Formula	Symmetry	Case	Functional	Result	measured
potassium bismuth oxide (K3BiO4)	#2	temp. 300 K	DFT (r2SCAN)	κ_ph 1.2 W/m-K; isotopically pure lattice thermal conductivity 1.2 W/m-K; lattice thermal conductivity at a grain size of 100 nm 0.99 W/m-K; phonon thermal diffusivity D_ph 0.61 mm²/s; heat capacity at constant volume (C_v) 1.91 MJ/(m³ K); specific-heat-weighted anharmonic phonon linewidth in percent of frequency 5.7	-
francium barium niobium oxide (FrBa2Nb3O10)	#123	-	hybrid DFT (HSE06)	theoretical smallest direct band-gap energy E_g,dir 3.18 eV; theoretical E_g^SOC 2.75 eV; theoretical SOC-corrected minimum direct gap 3.12 eV	-
γ′-Ni3Al	Pm-3m	-	rSCAN	net magnetization 0.21 μ_B/atom	saturation moment per atom = 0.0563 μB (magnetization measurement)
blue gold (AuIn2)	-	-	AM05	density of states within about 0.2 eV of the Fermi energy 0.347 states/eV per atom; ⟨v_F⟩ 11.55 10⁵ m/s	-
RbSCN	#62	-	hybrid DFT (HSE06)	theoretical band-gap energy 5.19 eV	-
Ca2PtZn4Ge3	P-4m2	-	DFT (r2SCAN)	volume 18.5 A^3/atom	-
Rb3OBr	#221	free carriers (electrons)	HSE06 + spin-orbit coupling	maximum PF/τ at room temperature 2.5 ×10¹⁰ W/(m K² s); maximum PF/τ at 600 K 7.0 ×10¹⁰ W/(m K² s); maximum PF/τ at 900 K 13 ×10¹⁰ W/(m K² s)	-
NiAsTe	#31	-	DFT (r2SCAN)	occupation n_4s per As atom 1.8; centre of gravity of the occupied As 4s states with respect to the Fermi energy -11.17 eV; occupation n_4p per As atom 3.5; centre of gravity of the occupied As 4p states with respect to the Fermi energy -3.76 eV; occupation n_3d per Ni atom 8.8; centre of gravity of the occupied Ni 3d states with respect to the Fermi energy -2.56 eV	-